With r2SCAN meta-GGA, we obtain for orthorhombic RbBeF<sub>3</sub> (P2<sub>1</sub>2<sub>1</sub>2<sub>1</sub>) a nearest-neighbour Be–F distance of 1.51 angstrom and a nearest-neighbour Rb–F distance of 2.76 angstrom. Calculations on RbInO2 (R-3m) with mTASK (remark: doubtful) yield a hole effective mass (harmonic mean over directions) of 1.441 mₑ. Calculations on PdP3O9 (P-1) with r²SCAN and HSE06 yield a high-frequency dielectric constant of 2.91, an ionic contribution to the dielectric constant of 2.36, a refractive index n of 1.71, a double refraction of 0.161, a R (below E<sub>g</sub>) of 0.068 and an electronic polarisability of 16.9 Å³ per formula unit. Calculations on tetragonal CrPt<sub>5</sub>P (P4/mmm) (magnetic ordering: UUD) with GGA-PBEsol yield a total magnetic moment per atom of 0.15 Bohr magnetons per atom. Calculations on Ca4InGa2 (R-3m) with r2SCAN meta-GGA yield an occupation n_5s per In atom of 1.6, a band center ε_5s − E<sub>F</sub> of occupied In states of -5.24 eV, an occupation n_5p per In atom of 2.5, a band center ε_5p − E<sub>F</sub> of occupied In states of -1.80 eV, an occupation n_4s per Ga atom of 1.6 and a band center ε_4s − E<sub>F</sub> of occupied Ga states of -5.74 eV. Calculations on Sr2RhCdN (P4/mmm) (on the lattice of Sr2RhZnN) with PBEsol+SOC yield a theoretical band gap of 0.00 eV. With r²SCAN with HSE06 band edges, we obtain for Ag<sub>In</sub> in trigonal Ag<sub>2</sub>InGaO<sub>4</sub> (P-3m1) a ZPL (e⁻ capture at q = +1) of 1.11 eV, a d<sub>FC</sub> (electron capture, initial charge state +1) of 0.32 eV, an average phonon energy for electron capture in charge state +1 of 54 meV and an emission maximum assuming radiative electron capture by a center of charge +1 of 0.78 eV. Calculations on rhombohedral zirconium disulfide (R-3m) with r²SCAN+rVV10 shifted to the HSE06 gap yield a theoretical onset–gap separation (E<sub>onset</sub> − E<sub>gap</sub>) of 0.91 eV, an optical absorption edge at 10 μm⁻¹ (direct transitions only) of 2.61 eV, an α<sub>dir</sub>(589 nm) of 0.00 per μm and a limiting efficiency of a 0.5-micrometre-thick solar cell based on the direct absorption spectrum of 7.2 %. With r²SCAN+U, we obtain for CeU2O6 (Immm) a magnetization of 0.38 T and a spin polarisation at the Fermi level of 100 %. Calculations on triclinic OsClF<sub>3</sub> (P-1) with HSE06 hybrid DFT yield a theoretical band gap of 2.31 eV. Calculations on orthorhombic potassium tetrafluoroindate (Pnma) with r²SCAN with spin–orbit coupling yield a hole-band spin splitting of 0.00 meV, a linear-in-k valence-band spin-splitting parameter of 0.00 eV Å, a conduction-band spin splitting of 0.00 meV and a linear spin-splitting coefficient of the conduction band of 0.00 eV Å. Calculations on Cl<sub>O</sub> in monoclinic aluminum niobate (4i site at (0.14, 0, 0.03)) with r²SCAN with HSE06 band edges yield a (0/+) donor level above the valence band of 4.03 eV. Calculations on tetragonal Rb<sub>3</sub>CdH<sub>5</sub> (I4/mcm) with HSE06 hybrid DFT yield a theoretical E<sub>g</sub> (direct) of 4.260 eV. Calculations on P63/mmc C(0001) on R-3m CsICl2(01-12), fit 3 with r²SCAN+rVV10 yield a shortest nearest-neighbour distance across the interface of 3.20 angstrom and an interface dipole of -0.195 eV. Calculations on triclinic C<sub>15</sub>H<sub>10</sub>BrFO<sub>3</sub>S (P-1) with r²SCAN+rVV10 yield an energy above the convex hull of 278 meV/atom, a cohesive energy of 5.14 eV atom⁻¹ and a mass density of 1.88 g cm⁻³. With r2SCAN meta-GGA, we obtain for tetragonal Ga<sub>2</sub>SiSe (I-42d) (remark: signs depend on the cell's orientation) an electro-optic tensor element r<sub>63</sub> of 3.53 pm/V and an electro-optic tensor element r<sub>41</sub> of 3.13 pm/V.